DFT results

## CaScCo4 (F-43m, no. 216)
r2SCAN results
D(E_F): 1.18 per eV per atom

## FrMnSe2 (C2/c, no. 15)
r²SCAN+rVV10 results
electron effective mass along [001]: 0.67 m₀
b-axis electron effective mass: 12 m₀
effective mass of electrons normal to the (100) plane: 19 m₀

## Hf3MnRu4 (P4/mmm, no. 123)
r2SCAN results
D(E_F): 0.44 per eV per atom

## 6H-perovskite Ba3ZnIr2O9
r2SCAN results
electron occupation of the 5p subshell per barium atom: 5.9
VBM-referenced center of mass of the occupied Ba 5p partial DOS: -11.70 eV
electron occupation of the 3d subshell per zinc atom: 9.9
VBM-referenced center of mass of the occupied Zn 3d partial DOS: -5.67 eV
electron occupation of the 5d subshell per iridium atom: 6.4
VBM-referenced center of mass of the occupied Ir 5d partial DOS: -4.68 eV

## trirutile LiNbWO6, (110) slab, top layer O, then 2 O, from the bulk band edges
r2SCAN results
surface electron affinity (EA): 4.83 eV

## rutile RuO2
SCAN+rVV10 results
average DOS within approximately ±0.4 eV of the Fermi level: 0.565 states/eV per atom

## AlB2-type VB2
r2SCAN results
bulk resistivity at room temperature: 8.0 micro-ohm cm
observed: resistivity 13 μΩ cm

## Gd2TiSnO7 (Fd-3m, no. 227), chemically disordered alloy
HSE06 results
calculated bandgap energy: 4.78 eV

## La2VTe4 (Pnma, no. 62)
r²SCAN+rVV10 results
calculated bandgap energy: 0.29 eV

## SrCa4Ag5 (P4/mmm, no. 123), (001) plane strained biaxially by +1%
HISS results
calculated bandgap energy: 0.00 eV

## LaAlO3 (Cmcm, no. 63), Sm incorporated on the La sublattice, 8e Wyckoff site, (x, y, z) = (0.33, 0, 0)
r²SCAN with HSE06 band edges results
number of unpaired spins in the +1 charge state (4f electrons not counted): 1
number of unpaired spins in the 0 charge state (4f electrons not counted): 0.00

## MoAs2 (P63/mmc)
PBEsol results
softest optical mode frequency at q = 0 (negative if unstable): 57.30 cm⁻¹

## Ca5UN4 (C2/m)
r2SCAN results
absolute value of the spin moment μ_S at the U site (SOC included): 0.83 μ_B

## KCdAs (P4/nmm, no. 129), at 300 kelvin
r²SCAN+rVV10 results
lattice thermal conductivity: 2.1 W/(m K)
phonon thermal conductivity of the isotopically pure crystal: 2.1 W/(m K)
lattice thermal conductivity κ_L for 100 nm grains: 1.5 W/(m K)
thermal diffusivity of the lattice: 1.4 mm²/s
constant-volume heat capacity: 1.50 MJ/(m³ K)
C_v-weighted anharmonic phonon linewidth as % of frequency: 2.8

## TaW3 (Immm, no. 71)
HSE06 results
softest optical mode frequency at q = 0 (negative if unstable): 153.7 cm⁻¹

## wolframite-type MgMoO4, Li in an interstitial position
r²SCAN, against HSE06's band edges results
donor level below the CBM: 0.73 eV
depth of the deepest CTL from the closest band edge: 0.73 eV

## Mg2MnSbO6 (P1, no. 1)
r²SCAN+U results
effective mass of electrons: 5.10 m₀

## Hf3Cu2AgS8 (R-3m, no. 166)
r2SCAN results
mass density: 6.059 g/cm³
average distance from each atom to its closest neighbor: 2.372 Å
cell length a: 7.366 Å
cell parameter along the c axis: 17.97 Å
average distance from the Hf site to its 6 nearest neighbors: 2.551 Å

## Cs6O2Te (P31m, no. 157)
r²SCAN+rVV10 results
NN Cs–O separation: 2.83 Å
NN Cs–Te separation: 3.90 Å

## YMg11Zn (C2/m, no. 12)
r2SCAN results
mean Bader effective charge Q_B of Y: 1.34 e
mean Bader effective charge Q_B of Mg: 0.75 e
mean Bader effective charge Q_B of Zn: -4.99 e

## PbAlBrCl4 (C2/m, no. 12)
r²SCAN+rVV10 results
effective mass of electrons: 0.77 m₀

## Zr10CuSn7 (P-31m, no. 162)
r2SCAN results
CIELAB lightness L*: 75
redness (a*): -1
b*: 3
chroma C*: 3

## Mg8RhAg2 (C2/m, no. 12)
r2SCAN results
ε″ (interband, 3 eV): 8.0
ε″ (interband, 5 eV): 2.3

## Ba2B4Se13 (P21/c, no. 14), As incorporated on the Se sublattice, 4e Wyckoff site, (x, y, z) = (0.04, 0.15, 0.84)
r²SCAN with HSE06 band edges results
N_unpaired (q = +1): 0.00
N_unpaired (q = 0): 1
N_unpaired (q = -1): 0.00

## cubic La2O3 (Ia-3), Mg on La's site, site 8a at 0 0 0
r²SCAN with HSE06 band edges results
ε(+/2+) − E_v: 0.70 eV
E_c − ε(+/2+): 4.22 eV
ε(−/+) − E_v: 1.16 eV
E_c − ε(−/+): 3.76 eV

## Li2ScNpCl8 (P2/m, no. 10)
r²SCAN+rVV10 results
absolute value of the spin moment μ_S at the Np site (SOC included): 3.50 μ_B
net spin moment μ_S from a spin-orbit calculation: 3.87 μB per formula unit

## Ba2ZnO2Cl2 (C2/m, no. 12)
r²SCAN+D3(BJ)-ATM results
remark: doubtful
hole conductivity effective mass (directional harmonic mean): 3.203 m₀

## Cd2Ge2AsP3 (C2), at 300 K
r2SCAN results
median phonon mean free path for heat conduction: 310 nm
median speed of heat-carrying phonons: 2.6 km s⁻¹
median phonon scattering time for heat-carrying modes: 110 ps

## amorphous Si66Ta24Sc10 oxide
HSE06 results
remark: a learned potential made the glass
calculated band gap including tail states: 5.053 eV

## YTi2N3 (I4/mmm, no. 139), under 1.5 GPa pressure
PBEsol results
softest optical mode frequency at q = 0 (negative if unstable): 194.2 cm⁻¹

## MnIrZnGa (F-43m, no. 216)
r2SCAN results
C_abs/V of a small sphere in water (400–700 nm): 21 μm²/μm³
C_abs/V of a small sphere in water (700–1350 nm): 8.5 μm²/μm³

## Nb6InSb (Pm-3, no. 200)
r2SCAN results
optical dielectric constant (imaginary part, 633 nm): 25